ZnV2O4 (I41/a, No. 88)
functional: r2SCAN+U
mean phonon frequency (Zn): 188 cm-1
mean phonon frequency (V): 294 cm-1
mean phonon frequency (O): 467 cm-1

MgLa2HfO6 (R3, No. 146)
functional: HSE06+BSE
remark: doubtful
binding energy of the lowest direct exciton: 0.675 eV
energy of the lowest bright exciton: 5.831 eV
onset of strong absorption (10 per μm): 5.766 eV
reflectance at 589 nm: 12.96 %
refractive index at 589 nm: 2.125

Sr2Co2O5 (C2, No. 5)
functional: r2SCAN+U
energy above hull: 58 meV/atom
density: 4.95 g/cm³

YSbSe3 (P21/m, No. 11), Zr substituting for Y (ZrY), in the growth that favours it most
functional: r2SCAN+rVV10 with HSE06 band edges
remark: further charges may be stable
formation energy with Fermi level in mid gap: 0.39 eV

Hg2CdS3(3 3 -1) slab (Cc, No. 9), Hg2CdS3 termination above Hg2CdS3, from the bulk band edges
functional: r2SCAN+rVV10
surface ionization energy: 5.96 eV

Ba4Ru3O10 (Cmce, No. 64)
functional: PBE+D3
isotropic shear modulus: 43.6 GPa
isotropic Young's modulus: 115 GPa
isotropic Poisson's ratio: 0.317
elastic constant C11: 172 GPa
elastic constant C12: 74.7 GPa
elastic constant C13: 67.3 GPa

4H-zinc sulfide, Sn substituting for S (SnS) (site 1 of 2), 1 in 16
functional: r2SCAN
lattice constant a: 3.814 Å
lattice constant c: 12.75 Å
mean distance from the doped site to its 4 nearest neighbours: 2.564 Å
change in volume per atom: 2.580 %

RaTa6O16 (Amm2, No. 38)
functional: r2SCAN
nearest neighbours (Ta–O): 1.88 Å
nearest neighbours (Ra–O): 2.74 Å

NaPb2GaBr6 (R3, No. 146)
functional: r2SCAN shifted to the HSE06 gap + SOC
calculated onset above band gap: 0.26 eV
onset of direct absorption at 10 per μm: 3.33 eV
direct absorption at 589 nm: 0.00 per μm
efficiency of an ideal solar cell 0.5 μm thick by direct absorption: 11.5 %

Ga3AsSe3 (Cm, No. 8)
functional: r2SCAN+rVV10
formation energy: -0.61 eV per atom

Zr2Sb2S7 (Imm2)
functional: r2SCAN+rVV10
mean Bader basin volume (Zr): 12.8 Å³
mean Bader basin volume (Sb): 26.9 Å³
mean Bader basin volume (S): 26.4 Å³

Ni8In2Se (P4/mmm, No. 123)
functional: r2SCAN
formation energy: -0.07 eV per atom

SrSnS3 (Cmcm, No. 63)
functional: r2SCAN + SOC
valence spin splitting: 0.00 meV
valence spin splitting coefficient α: 0.00 eV Å
conduction spin splitting: 0.00 meV
conduction spin splitting coefficient α: 0.00 eV Å

LaRh4O8 (C2/m)
functional: r2SCAN
states at the Fermi level: 0.16 per eV per atom

Li4BiMnO6 (C2)
functional: r2SCAN+U
largest spin moment within a sphere: 3.33 μB

Na2SnSiO4(CO3) (P21/m, No. 11)
functional: r2SCAN
field gradient Vzz (Si): -1.15 ×10²¹ V/m²
field gradient's asymmetry (Si): 0.35
field gradient Vzz (C): 2.94 ×10²¹ V/m²
field gradient's asymmetry (C): 0.46

C5FeO5 (C2/c, No. 15), at 0.5 GPa
functional: HSE06+BSE
energy of the lowest bright exciton: 2.441 eV

Zr5Si2Te2 (Cmce, No. 64)
functional: r2SCAN
absorption of a small sphere in water (400 to 700 nm): 16 μm²/μm³
absorption of a small sphere in water (700 to 1350 nm): 5.6 μm²/μm³

Hg3As4O8 (P21/c)
functional: r2SCAN+rVV10
volume: 19.3 Å³ per atom

Na4Al3Si9O24Cl (P1, No. 1)
functional: r2SCAN
field gradient Vzz (Cl): -3.66 ×10²¹ V/m²
field gradient's asymmetry (Cl): 0.12
quadrupole coupling size (Cl): 7.24 MHz
highest NQR line (Cl): 3.63 MHz

La4Zn3Ga (R-3m), (11-20) surface, 10.4 Å film
functional: HSE06
calculated band gap: 0.00 eV

MgScPdNi (F-43m)
functional: PET-OMat-S (machine-learned potential)
bulk modulus: 102 GPa

monoclinic TaSe3(10-1)/trigonal CaZn2As2(0001) interface
functional: r2SCAN+rVV10 with HSE06 band edges
remark: this method failed a lab check: a barrier's change between two metals on one substrate
electron barrier: 1.34 eV
hole barrier: -0.129 eV

C4H6FN3Zn (I-42d, No. 122)
functional: r2SCAN+rVV10 and r2SCAN
remark: signs depend on the cell's orientation
piezoelectric stress coefficient (e14): 0.00 C/m²
piezoelectric stress coefficient (e36): -0.05 C/m²

Sc4In3Sn (Pmma, No. 51)
functional: r2SCAN
states at the Fermi level: 0.63 per eV per atom

gadolinium tungstate (Pbcn, No. 60)
functional: r2SCAN and HSE06
strongest infrared line: 826 cm-1
strongest infrared line's intensity: 4044 km/mol
total infrared intensity: 14622 km/mol
highest polar longitudinal frequency: 1002 cm-1

AgPd2Te6 (C2/m, No. 12)
functional: r2SCAN+rVV10
volume: 27.8 Å³ per atom

Ca2GaGeP (P21/m, No. 11)
functional: HSE06 + SOC
undoped Seebeck coefficient (300 K): 198 μV/K
undoped Seebeck coefficient (600 K): 107 μV/K
undoped Seebeck coefficient (900 K): 79 μV/K

Sr2CaLaO4 (P2/m, No. 10)
functional: r2SCAN
plasma frequency: 3.77 eV
rms Fermi velocity: 6.43 ×10⁵ m/s
resistivity times mean free path: 22.4 ×10⁻¹⁶ Ω m²
lowest plasma frequency: 3.52 eV
highest plasma frequency: 3.95 eV
resistivity times mean free path along best axis: 20.8 ×10⁻¹⁶ Ω m²

Rb3NaSc2Cl9 (P-3m1, No. 164)
functional: r2SCAN
Curie temperature: 103 K
mean field temperature: 222 K
Curie Weiss temperature: 222 K
magnon bandwidth: 462 meV

SbTe3 (Pmmm, No. 47)
functional: r2SCAN+rVV10
calculated band gap: 0.00 eV

Ge4Te3S (P2/c), (10-1) surface, ending in Ge4Te3S over Ge4Te3S, from the bulk band edges
functional: r2SCAN+rVV10
surface ionization energy: 4.21 eV